Calculations on PuYNa2O6 (R3, No. 146) with DFT-r2SCAN yield an E_hull of 33 meV per atom, an E_coh per atom of 5.33 eV/atom, a mass density of 5.73 g/cc and a formation energy with SOC of -2.737 eV/atom.
With r2SCAN+rVV10, we obtain for C18H16Cl2N4Pd (P-1, No. 2) an E_hull of 224 meV per atom, an E_coh per atom of 5.01 eV/atom and a mass density of 1.86 g/cc.
With r2SCAN+U, we obtain for RbCeCl4 (Pnma) an E_hull of 15 meV per atom and a mass density of 3.68 g/cc.
Calculations on AlScPb2Se5 (Cmc2_1, No. 36) with r2SCAN+rVV10 yield an E_hull of 0.0 meV per atom, an E_coh per atom of 4.21 eV/atom, a mass density of 6.36 g/cc and a formation energy with SOC of -1.086 eV/atom.
Calculations on Tl3BrCl2 (Immm, No. 71) with r2SCAN+rVV10 yield an E_hull of 40 meV per atom, an E_coh per atom of 2.95 eV/atom, a mass density of 6.32 g/cc and a formation energy with SOC of -1.001 eV/atom.
Calculations on BaB2S3O13 (Pnma, No. 62) with DFT-r2SCAN yield an E_hull of 0.0 meV per atom, an E_coh per atom of 5.16 eV/atom and a mass density of 3.20 g/cc.
With r2SCAN+rVV10, we obtain for C14H12ClCuN2O4 (C2/c, No. 15) an E_hull of 253 meV per atom, an E_coh per atom of 5.04 eV/atom and a mass density of 1.86 g/cc.
With r2SCAN+U, we obtain for VHf2LiF11 (C2/m, No. 12) an E_hull of 1 meV per atom, a mass density of 5.07 g/cc and a formation energy with SOC of -3.760 eV/atom.
With DFT-r2SCAN, we obtain for GdAl22O34 (P-1) an E_hull of 62 meV per atom, an E_coh per atom of 6.40 eV/atom and a mass density of 3.53 g/cc.
Calculations on C14H15NO (Pc, No. 7) with r2SCAN+rVV10 yield an E_hull of 130 meV per atom, an E_coh per atom of 4.98 eV/atom and a mass density of 1.33 g/cc.
Calculations on C15H14N2O4 (C2/c, No. 15) with r2SCAN+rVV10 yield an E_hull of 224 meV per atom, an E_coh per atom of 5.07 eV/atom and a mass density of 1.50 g/cc.
With r2SCAN+rVV10, we obtain for CdI2Cl8 (C2/c) an E_hull of 27 meV per atom, an E_coh per atom of 1.96 eV/atom, a mass density of 3.34 g/cc and a formation energy with SOC of -0.622 eV/atom.
Calculations on C15H13N3O4 (P2_1, No. 4) with r2SCAN+rVV10 yield an E_hull of 341 meV per atom, an E_coh per atom of 5.02 eV/atom and a mass density of 1.51 g/cc.
With r2SCAN+rVV10, we obtain for scandium oxyfluoride (Pmmn, No. 59) an E_hull of 63 meV per atom, an E_coh per atom of 6.72 eV/atom and a mass density of 3.86 g/cc.
Calculations on NaBe2(BO3)F2 (C2) with DFT-r2SCAN yield an E_hull of 6 meV per atom, an E_coh per atom of 5.78 eV/atom and a mass density of 2.43 g/cc.
Calculations on Np3CdTl2O12 (C2/m, No. 12) with r2SCAN+U yield an E_hull of 125 meV per atom and a mass density of 7.00 g/cc.
Calculations on Hg2TeBr3 (P2_1/c, No. 14) with r2SCAN+rVV10 yield an E_hull of 0.0 meV per atom, an E_coh per atom of 1.88 eV/atom, a mass density of 6.92 g/cc and a formation energy with SOC of -0.469 eV/atom.
With DFT-r2SCAN, we obtain for BiAgOSe (P4/nmm, No. 129) an E_hull of 0.0 meV per atom, an E_coh per atom of 3.34 eV/atom, a mass density of 8.96 g/cc and a formation energy with SOC of -0.603 eV/atom.
With r2SCAN+U, we obtain for Ca2FeTaO6 (P21/m) an E_hull of 16 meV per atom, a mass density of 5.84 g/cc and a formation energy with SOC of -3.004 eV/atom.
With r2SCAN+rVV10, we obtain for Cs2K3NaCl6 (C2/m) an E_hull of 58 meV per atom, an E_coh per atom of 3.33 eV/atom and a mass density of 2.62 g/cc.
Calculations on IrNaCs2F6 (Fm-3m, No. 225) with DFT-r2SCAN yield an E_hull of 0.0 meV per atom, an E_coh per atom of 4.03 eV/atom, a mass density of 5.90 g/cc and a formation energy with SOC of -2.555 eV/atom.
Calculations on Na3I2Cl (Immm, No. 71) with r2SCAN+rVV10 yield an E_hull of 33 meV per atom, an E_coh per atom of 2.93 eV/atom, a mass density of 3.41 g/cc and a formation energy with SOC of -1.654 eV/atom.
Calculations on huntite-type gadolinium aluminum borate with DFT-r2SCAN yield an E_hull of 0.0 meV per atom, an E_coh per atom of 6.75 eV/atom and a mass density of 4.33 g/cc.
With r2SCAN+rVV10, we obtain for TmPbTlCl6 (P-31c, No. 163) (remark: 4f levels left out) an E_hull of 30 meV per atom, a mass density of 4.59 g/cc and a formation energy with SOC of -1.887 eV/atom.
With r2SCAN+rVV10, we obtain for VSrCsS4 (P2_1/m, No. 11) an E_hull of 0.0 meV per atom, an E_coh per atom of 4.47 eV/atom and a mass density of 3.34 g/cc.
Calculations on Cs2HgGeTe4 (I-42m) with r2SCAN+rVV10 yield an E_hull of 1 meV per atom, an E_coh per atom of 2.71 eV/atom, a mass density of 5.76 g/cc and a formation energy with SOC of -0.665 eV/atom.
With r2SCAN+rVV10, we obtain for NaSn2SbBr8 (P2/m) an E_hull of 42 meV per atom, an E_coh per atom of 2.79 eV/atom, a mass density of 4.27 g/cc and a formation energy with SOC of -0.885 eV/atom.
With DFT-r2SCAN, we obtain for CsInSiO4 (Imm2) an E_hull of 51 meV per atom, an E_coh per atom of 5.10 eV/atom and a mass density of 4.32 g/cc.
With DFT-r2SCAN, we obtain for Ac2H2SeS (P-3m1, No. 164) an E_hull of 1 meV per atom, an E_coh per atom of 4.67 eV/atom, a mass density of 7.40 g/cc and a formation energy with SOC of -1.798 eV/atom.
Calculations on C12H14I2N2O8 (P-1, No. 2) with r2SCAN+rVV10 yield an E_hull of 579 meV per atom, an E_coh per atom of 4.33 eV/atom, a mass density of 2.30 g/cc and a formation energy with SOC of -0.100 eV/atom.
Calculations on Sn2US4 (Pbam, No. 55) with r2SCAN+rVV10 yield an E_hull of 60 meV per atom, an E_coh per atom of 4.61 eV/atom and a mass density of 4.99 g/cc.
Calculations on BiLaO4 (I4_1/a, No. 88) with DFT-r2SCAN yield an E_hull of 27 meV per atom, an E_coh per atom of 5.08 eV/atom, a mass density of 7.60 g/cc and a formation energy with SOC of -2.077 eV/atom.